Computed values

Sn2Te5 (space group No. 12) was studied in r²SCAN+rVV10, where its electron mass within layers equals 0.30 m_e, its electron density of states mass equals 0.20 m_e, its effective density of conduction states at 300 K equals 2.3e+18 per cm³, its distance to the next conduction band equals 0.68 eV, its hole mass equals 0.11 m_e and its hole mass within layers equals 0.17 m_e.
Within r²SCAN+U, FeBPO4(OH)2 (space group No. 154) is found to have an other spins edge below the valence band top of 1.30 eV and an other spins edge above the conduction band bottom of 0.65 eV.
ordered Hg0.5Cd0.5O (space group No. 166) was studied in r²SCAN + spin-orbit coupling (remark: The undoped crystal's own electrons and holes change the coefficient by 10 μV/K or more up to 10¹⁹ per cm³ at 900 K, and the second set's often at heavier doping and lower temperature too. Those values hang on the gap, and on giving electrons and holes the same relaxation time. r2SCAN usually makes a gap too narrow. HSE06 gives these bands a gap of 1.96 eV), where its undoped Seebeck coefficient (a, 600 K) equals -374 μV/K, its undoped Seebeck coefficient (a, 900 K) equals -228 μV/K, its undoped Seebeck coefficient (c, 600 K) equals -406 μV/K and its undoped Seebeck coefficient (c, 900 K) equals -258 μV/K.
Holes in hexagonal Na3P (space group P63/mmc) was studied in r²SCAN + spin-orbit coupling (remark: The undoped crystal's own electrons and holes change the coefficient by 10 μV/K or more up to 10¹⁸ per cm³ at 900 K, and the second set's often at heavier doping and lower temperature too. Those values hang on the gap, and on giving electrons and holes the same relaxation time. r2SCAN usually makes a gap too narrow. HSE06 gives these bands a gap of 1.08 eV), where its Seebeck coefficient at 300 K (doping 1e+18 per cm³) equals 692 μV/K, its Seebeck coefficient at 300 K (doping 1e+19 per cm³) equals 494 μV/K, its Seebeck coefficient at 300 K (doping 1e+20 per cm³) equals 299 μV/K and its Seebeck coefficient at 300 K (doping 1e+21 per cm³) equals 123 μV/K.